Computed values

| crystal | space group | functional | result |
|---|---|---|---|
| TiAg2Al | P4/mmm | DFT (r2SCAN) | cell volume 66.49 Å³; number of formula units Z 1 |
| TiCo6Si6 | P6/mmm | DFT (r2SCAN) | cell volume 148.7 Å³; number of formula units Z 1 |
| Ca3Ag2 | Immm | DFT (r2SCAN) | volume of the unit cell (10 atoms) 291.8 Å³ |
| carborundum (SiC) | Iba2 | PET-OMAD-S (machine-learned potential) | cell volume 158.5 Å³; number of formula units Z 8 |
| SnGeSeTe | P4mm | DFT-PBEsol | unit cell volume 108.4 Å³; number of atoms in the cell 4; volume per atom 27.10 Å³ |
| platinum disulphide (PtS2) | P-3m1 | DFT (LDA) | unit cell volume 49.44 Å³; number of atoms in the cell 3 |
| lacunar spinel AlMo4S8 | F-43m | DFT-PBEsol | unit cell volume 902.2 Å³; number of atoms in the cell 52 |
| SrPdAlSi2 | I-4m2 | BEEF-vdW | volume of the unit cell 189.3 Å³; number of formula units Z 2 |
| InAl3N2As2 | P3m1 | DFT (r2SCAN) | unit cell volume 139.5 Å³; number of atoms in the cell 8 |
| In3GaAlP5 | R3m | DFT-PBEsol | unit-cell volume (hexagonal axes, 30 atoms) 699.1 Å³; volume per atom 23.30 Å³ |
| RbCuO | I4/mmm | r2SCAN+D3(BJ) | unit cell volume (24 atoms) 510.2 Å³ |
| MoB | Pnma | DFT (r2SCAN) | unit cell volume 82.72 Å³; number of atoms in the cell 8 |
| Pd2CuIn | P4/mmm | PET-OMat-S (machine-learned potential) | unit cell volume (Z = 1) 62.81 Å³; volume per atom 15.70 Å³ |
| ZrPdAuIn | F-43m | DFT (r2SCAN) | volume of the conventional unit cell (16 atoms) 297.3 Å³ |
| ZrNi2Al5 | I4/mmm | DFT (r2SCAN) | unit cell volume (16 atoms) 231.4 Å³ |
| PbSi3C2Ge2 | P3m1 | rVV10 | unit cell volume (Z = 1) 137.2 Å³ |